tetragonal Zr₃Fe₂Cu (P4/mmm) | r²SCAN | ΔE_f: -0.07 eV/atom
trigonal Sn₆GeSi₅ (P3m1) | GGA-PBEsol (remark: doubtful: it includes the strain energy of another functional's geometry) | ΔE_f: 0.15 eV/atom
MgZr5Sn3 (P63/mcm) | r²SCAN | ΔE_f: -0.51 eV/atom
W3TaSe4Te4 (Pmm2) | rVV10 | ΔE_f: -0.28 eV/atom